Ti2ZnAl (P4/mmm) / r²SCAN / energy above competing phases: -9 meV/atom / cohesive energy: 3.97 eV/atom / states at Fermi level: 0.28 per eV per atom
Hf2Rh5PtB (I4mm) / r²SCAN / energy above competing phases: 0 meV/atom / states at Fermi level: 0.67 per eV per atom
BaCu2TiS4 (Ama2) / r2SCAN+rVV10 / energy above competing phases: -26 meV/atom
Ni5IrIn3PbSn2 (Pmm2) / r²SCAN (remark: with spin-orbit coupling) / energy above competing phases: 56 meV/atom
Bi4Ti9O18 (P-1) / r²SCAN / energy above competing phases: 83 meV/atom / states at Fermi level: 0.20 per eV per atom
Mn7Co5Po2 (Amm2) / r²SCAN / energy above competing phases: 94 meV/atom / states at Fermi level: 0.37 per eV per atom